Simulation summary

- YHS (space group P-6m2, No. 187): r2SCAN energy above hull 0.0 meV/atom, cohesive energy 4.91 eV/atom, density 4.45 g/cm³
- Nb3Si(PO4)6 (space group R3): r2SCAN energy above hull 3 meV/atom, cohesive energy 5.89 eV/atom, density 3.17 g/cm³
- TaOF3 (tantalum oxytrifluoride) (space group Cmcm, No. 63): r2SCAN+rVV10 energy above hull 0.0 meV/atom, cohesive energy 6.21 eV/atom, density 6.60 g/cm³, formation energy with spin-orbit coupling -3.439 eV/atom
- RuGaSr2O6 (space group Fm-3m, No. 225): r2SCAN energy above hull 0.0 meV/atom, cohesive energy 5.27 eV/atom, density 6.18 g/cm³
- CsH3F4 (space group R-3c, No. 167): r2SCAN energy above hull 0.0 meV/atom, cohesive energy 3.48 eV/atom, density 2.92 g/cm³
- Al3YO6 (space group C2/c, No. 15): r2SCAN energy above hull 42 meV/atom, cohesive energy 6.64 eV/atom, density 4.14 g/cm³
- MgAl2O4 (magnesium aluminum oxide) (space group Imma, No. 74): r2SCAN energy above hull 39 meV/atom, cohesive energy 6.11 eV/atom, density 3.64 g/cm³ [experiment: MgAl2O4 (Fd-3m): cohesive energy 6.101 eV per atom, density 3.58 g/cm³ (293 K)]
- SrSb2O4 (space group C2/m): r2SCAN+rVV10 energy above hull 6 meV/atom, cohesive energy 4.76 eV/atom, density 5.22 g/cm³, formation energy with spin-orbit coupling -2.047 eV/atom